Computed values

PET-OMat-S (machine-learned potential) run on SrCuIn intermetallic (space group C2/m) finished: volume of the unit cell (Z = 4) = 317.0 Å³
DFT-r2SCAN run on fluorite-type PtAl2 (space group Fm-3m) finished: volume of the unit cell (Z = 4) = 205.9 Å³, volume per atom = 17.15 Å³
PET-OMat-S (machine-learned potential) run on tantalum niobium nitride (TaNb5N6) (space group Amm2) finished: volume of the unit cell (Z = 2) = 266.0 Å³
DFT-r2SCAN run on Li2Ca2(CO3)3 (space group R32) finished: volume of the unit cell (hexagonal axes, Z = 3) = 579.8 Å³
DFT-r2SCAN run on barium lead vanadium oxide (BaPb2V2O8) (space group R-3m) finished: volume of the unit cell (hexagonal axes) = 579.1 Å³, number of atoms in the cell = 39
WC run on Ca2MgS3 (space group Immm) finished: volume of the unit cell (12 atoms) = 251.2 Å³
SevenNet-0 (machine-learned potential) run on iron arsenide (FeAs2) (space group Pnnm) finished: volume of the unit cell = 92.05 Å³, number of atoms in the cell = 6
revPBE run on zinc cadmium oxide (ZnCd3O4) (space group Pm-3m) finished: volume of the unit cell (8 atoms) = 105.8 Å³
DFT (LDA) run on alpha-Fe finished: volume of the unit cell = 21.23 Å³, number of atoms in the cell = 2
r2SCAN+rVV10 run on lithium thallium chloride (LiTlCl2) (space group Cmcm) finished: volume of the unit cell (Z = 4) = 399.2 Å³, volume per atom = 24.95 Å³
DFT-HSE06 run on rubidium thallium lutetium fluoride (Rb2TlLuF6) (space group P2_1) finished: volume of the unit cell (Z = 2) = 436.8 Å³
r2SCAN+rVV10 run on SBr2 (space group Fdd2) finished: volume of the unit cell = 755.3 Å³, number of atoms in the cell = 24, volume per atom = 31.47 Å³
DFT-PBEsol run on barium nickel zinc arsenide (BaNiZnAs2) (space group I-4m2) finished: volume of the unit cell (10 atoms) = 202.5 Å³
optB86b-vdW run on zinc-blende SiGe finished: volume of the unit cell = 172.5 Å³, number of formula units Z = 4, volume per atom = 21.56 Å³
DFT-r2SCAN run on YScAu2Pb2 intermetallic (space group P3m1) finished: volume of the unit cell = 143.3 Å³, number of formula units Z = 1
DFT-r2SCAN run on LiPrPb6 intermetallic (space group Fm-3m) finished: volume of the unit cell = 931.2 Å³, number of formula units Z = 4